r2SCAN+D3(BJ)-ATM gives ZnAl2O4 spinel (Fd-3m) a unit cell volume (Z = 8) of 524.1 Å³ and a volume per atom of 9.360 Å³.
r2SCAN gives Mn6Pd5Al7 (P-62m) a cell volume of 268.7 Å³, a number of formula units Z of 1 and a volume per atom of 14.93 Å³.
PET-OMAD-S (machine-learned potential) gives Zr2Ti2SiGe (Imma) a unit-cell volume of 418.5 Å³ and a number of atoms in the cell of 24.
rVV10 gives TaW2Se4Te2 (P3m1) a cell volume (Z = 1) of 215.1 Å³ and a volume per atom of 23.90 Å³.
r2SCAN+U+rVV10 gives FeRuCl6 (P312) a volume of the unit cell of 181.1 Å³ and a number of atoms in the cell of 8.
PET-OMat-S (machine-learned potential) gives KAlSe2 (C2/c) a conventional cell volume of 503.0 Å³ and a number of formula units Z of 4.
r2SCAN+rVV10 gives RuMo2Se4 (P-1) a unit cell volume (Z = 2) of 296.9 Å³.
HSE12 gives CuAgHgSiTe4 (I-4) a cell volume of 475.9 Å³ and a number of atoms in the cell of 16.
r2SCAN+rVV10 predicts that RuNiGeSi (Pm) has a volume of the unit cell (8 atoms) of 105.9 Å³.
PBE predicts that SnSiO4 (C2) has a unit-cell volume of 440.3 Å³ and a number of atoms in the cell of 24.
revPBE predicts that hcp Al (P6_3/mmc) has a cell volume V of 32.98 Å³, a number of atoms in the cell of 2 and a volume per atom of 16.49 Å³.
r2SCAN predicts that NaMnTiS3 (P-1) has a conventional cell volume of 474.5 Å³ and a number of atoms in the cell of 24.
r2SCAN predicts that Sc2Al3B3N8 (Pm) has a unit cell volume of 152.0 Å³ and a number of atoms in the cell of 16.
MACE-MPA-0 (machine-learned potential) gives CaSn3O4 (P-62c) a unit cell volume of 291.2 Å³ and a number of formula units Z of 2.
HSE06 predicts that UW9O30 (Pmma) has a volume of the unit cell of 1137 Å³, a number of atoms in the cell of 80 and a volume per atom of 14.21 Å³.
PBE gives B2 CoAl (Pm-3m) a cell volume V (Z = 1) of 22.95 Å³.